DFT results

With r²SCAN+rVV10, we obtain for ordered CdSe0.25S0.75 (space group Pmn21) a volume of the unit cell (16 atoms) of 413.4 Å³. With r²SCAN+rVV10, we obtain for AcBeGe (space group P63/mmc) a volume of the unit cell of 136.1 Å³, a number of atoms in the cell of 6 and a volume per atom of 22.68 Å³. Calculations on NbW3 (space group P4/mmm) with PBEsol yield a volume of the unit cell of 64.25 Å³ and a number of atoms in the cell of 4. Calculations on BaSrAl4S4Se4 (space group C222) with LDA yield a volume of the unit cell of 692.1 Å³, a number of formula units Z of 2 and a volume per atom of 24.72 Å³. Calculations on ScPdLiAl (space group I-4m2) with r2SCAN yield a volume of the unit cell (8 atoms) of 127.8 Å³. Calculations on lanthanum titanium trioxide (space group P3m1) with SevenNet-l3i5 (machine-learned potential) (remark: doubtful: it relaxed to a cell whose proportions differ from the given one's by over 8%) yield a volume of the unit cell of 69.55 Å³ and a number of atoms in the cell of 5. Calculations on CsKScBiTe4 (space group P2/m) with AM05 yield a volume of the unit cell of 289.2 Å³, a number of formula units Z of 1 and a volume per atom of 36.14 Å³. With PBE, we obtain for titanium aluminide (space group R-3m) a volume of the unit cell (hexagonal axes, Z = 3) of 100.8 Å³. With r2SCAN, we obtain for LaVI5O16 (space group P21/c) a volume of the unit cell of 1428 Å³ and a number of atoms in the cell of 92. Calculations on sulfur (space group C2/c) with HSE06+D3 yield a volume of the unit cell of 216.6 Å³, a number of atoms in the cell of 8 and a volume per atom of 27.07 Å³. Calculations on Nb3Mo5 (space group P-4m2) with r2SCAN yield a volume of the unit cell of 131.0 Å³ and a number of formula units Z of 1. Calculations on B2 NiMn with HSE06 yield a volume of the unit cell (Z = 1) of 25.93 Å³. With PET-OMAD-S+D3(BJ) (machine-learned potential), we obtain for Li4HgSb2 (space group R-3m) a volume of the unit cell (hexagonal axes, Z = 3) of 485.9 Å³. Calculations on cubic HfO2 (space group Fm-3m) with PBE yield a volume of the unit cell of 132.1 Å³ and a number of formula units Z of 4. With r2SCAN, we obtain for CdClF (space group P4/nmm) a volume of the unit cell of 103.3 Å³ and a number of atoms in the cell of 6. With AM05, we obtain for bcc tantalum a volume of the unit cell (2 atoms) of 35.25 Å³ and a volume per atom of 17.63 Å³. Calculations on Ta2Co2SiGe (space group Pm) with MACE-MPA-0 (machine-learned potential) yield a volume of the unit cell of 87.11 Å³ and a number of formula units Z of 1. With r²SCAN0, we obtain for ScAu (space group Pm-3m) a volume of the unit cell (Z = 1) of 38.60 Å³. Calculations on Hf2Ge (space group I4/mcm) with PBEsol yield a volume of the unit cell of 224.8 Å³ and a number of atoms in the cell of 12. Calculations on aluminum monoselenide (space group P63/mmc) with rev-vdW-DF2 yield a volume of the unit cell of 201.2 Å³ and a number of atoms in the cell of 8. Calculations on Sr2H3Br (space group P-3m1) with r²SCAN+D3(BJ) yield a volume of the unit cell (6 atoms) of 106.2 Å³. With r2SCAN, we obtain for NdCdAsO (space group P4/nmm) a volume of the unit cell (8 atoms) of 161.2 Å³. With SevenNet-l3i5 (machine-learned potential), we obtain for K2NaZrOF5 (space group I4mm) a volume of the unit cell of 337.2 Å³, a number of atoms in the cell of 20 and a volume per atom of 16.86 Å³. Calculations on CoPd5 (space group R32) with MS-PBEl yield a volume of the unit cell (hexagonal axes) of 256.6 Å³ and a number of formula units Z of 3. Calculations on PdSeS (space group P212121) with r²SCAN+rVV10 yield a volume of the unit cell of 246.4 Å³ and a number of formula units Z of 4. Calculations on Sr6Bi3IBr2 (space group C2/m) with r2SCAN yield a volume of the unit cell (Z = 2) of 940.9 Å³. Calculations on Sc2AlSi2 (space group P4/mbm) with SevenNet-0 (machine-learned potential) yield a volume of the unit cell of 174.2 Å³ and a number of atoms in the cell of 10. With MACE-MPA-0 (machine-learned potential), we obtain for Mg3Y2Sb4 (space group P-43m) a volume of the unit cell of 323.0 Å³ and a number of atoms in the cell of 9. Calculations on Fe5Al4 (space group I4/mmm) with r2SCAN yield a volume of the unit cell (Z = 2) of 232.7 Å³ and a volume per atom of 12.93 Å³. Calculations on Hf2RhAg3 (space group P4mm) with MACE-MPA-0 (machine-learned potential) yield a volume of the unit cell (6 atoms) of 109.2 Å³. With optB86b-vdW, we obtain for Li2AuGa (space group F-43m) a volume of the unit cell (Z = 4) of 237.0 Å³. Calculations on CuBe (space group P63/mmc) with r2SCAN yield a volume of the unit cell (12 atoms) of 115.4 Å³.